At the OFR2 level, MoTi2Se2Te4 (space group P3m1) shows a mean density of states in a window of roughly ±0.2 eV centred on E_F of 0.296 states/eV per atom.

According to r2SCAN+rVV10, trigonal BaMg2Bi2(10-11)/tetragonal AlInP2(100) [zincblende (110)] has a work of separation per unit area of 0.69 J/m2, a shortest interatomic distance across the interface of 2.52 angstrom and an interfacial dipole of -1.03 eV.

According to r2SCAN+U, MoLaCa2O6 (space group P2_1/c) has an average atomic basin volume of calcium from Bader analysis of 12.1 Å3, an average atomic basin volume of lanthanum from Bader analysis of 18.4 Å3, an average atomic basin volume of molybdenum from Bader analysis of 9.4 Å3 and an average atomic basin volume of oxygen from Bader analysis of 14.3 Å3.

At the r²SCAN level, In12Pd7Sr2 (space group P-6) shows a worst-axis ρ_0λ of 40.5 ×10⁻¹⁶ Ω m².